Q: What does DFT-PBEsol give for CdZn4Se4S [Imm2] (temperature: 300)?
A: The lattice thermal conductivity in its best direction at 300 K by the Boltzmann equation in PBEsol is 10.65 W/(m K), the mean lattice thermal conductivity with one isotope of each element at 300 K by the Boltzmann equation in PBEsol is 9.89 W/(m K), the share of the heat-carrying phonons' scattering that is by four-phonon collisions at 300 K by the Boltzmann equation in PBEsol is 19.0 %, the free path beyond which half of the heat is carried at 300 K by the Boltzmann equation in PBEsol is 239.8 nm, the lattice thermal conductivity along a at 300 K by the Boltzmann equation in PBEsol is 10.65 W/(m K) and the lattice thermal conductivity along b at 300 K by the Boltzmann equation in PBEsol is 8.37 W/(m K).